Q: What does r²SCAN give for Na9Sr(CN2)5(N3) (#123)?
A: The unit cell volume (Z = 1) is 392.0 Å³.

Task: estimate the optPBE-vdW result for Sn2GeTe2Se2 (#12) (remark: doubtful: this method may have relaxed the cell to another structure than the given one).
Answer: volume of the unit cell (Z = 2) 422.1 Å³

Task: estimate the r²SCAN+D4 result for Re2P (#62).
Answer: conventional cell volume 162.6 Å³ and number of atoms in the cell 12

Q: What does PET-MAD-S 1.6 (machine-learned potential) give for layered perovskite K2MgF4?
A: The unit cell volume (Z = 2) is 205.3 Å³ and the volume per atom is 14.67 Å³.

Q: What does PET-MAD-S 1.6 (machine-learned potential) give for Ca2Rh (#140)?
A: The volume of the conventional unit cell (Z = 4) is 308.5 Å³.

Task: estimate the r²SCAN+SOC result for Au3In2Sn (#155).
Answer: unit cell volume (hexagonal axes) 402.3 Å³ and number of atoms in the cell 18

Task: estimate the r²SCAN result for Sr2CuPtO6 (#148).
Answer: cell volume (hexagonal axes) 363.6 Å³, number of atoms in the cell 30 and volume per atom 12.12 Å³

Q: What does rVV10 give for Na2Ga2SSe3 (#160)?
A: The volume of the unit cell (hexagonal axes) is 640.4 Å³, the number of atoms in the cell is 24 and the volume per atom is 26.68 Å³.

Task: estimate the r²SCANh result for Cs2HgGeO4 (#82).
Answer: volume of the conventional unit cell 314.1 Å³ and number of formula units Z 2

Q: What does r²SCAN give for Heusler CuAuZn2?
A: The conventional cell volume (Z = 4) is 226.2 Å³.

Q: What does r²SCAN give for hcp Sc (P63/mmc)?
A: The unit cell volume is 49.82 Å³ and the number of atoms in the cell is 2.

Q: What does r²SCAN give for YbAgGe (#189)?
A: The cell volume is 185.5 Å³ and the number of formula units Z is 3.